DFT results

With r2SCAN+rVV10, we obtain for Li$_2$SiO$_3$ [Cmc2$_1$] a calculated E$_g$^dir of 6.36 eV.